compound & symmetry & system & functional & remark & work function [eV] \\
\hline
tricopper silicide (Cu3Si) & I4/mmm & (001) face, outermost layer half a layer of CuSi, subsurface 2 Cu & r2SCAN meta-GGA & - & 4.52 \\
americium(III) oxychloride (AmOCl) & P4/nmm & (101) face, 13.6 Å thick layer & GGA-PBEsol & doubtful & 4.25 \\
MgIr4ZnGa2 & P4/mmm & (101) surface, ending in half a plane of MgZn over 2 Ir & r2SCAN meta-GGA & - & 4.18 \\
VAu8 intermetallic & I4/mmm & (001) face, 8.0 Å thick layer & HSE06 hybrid DFT & not the ground state & 4.57 \\
MgZr2N3 (magnesium zirconium nitride) & Immm & (150) face & r2SCAN meta-GGA & - & 2.18 \\
MgAu2Ga intermetallic & P63/mmc & (0001) face, outermost layer half a layer of Au, subsurface Mg & r2SCAN meta-GGA & - & 3.81 \\
CuNi2O4 (copper nickel oxide) & Fd-3m & (111) face & r2SCAN meta-GGA & - & 4.52 \\
V2SiC(10-10) & P63/mmc & - & r2SCAN meta-GGA & - & 4.10 \\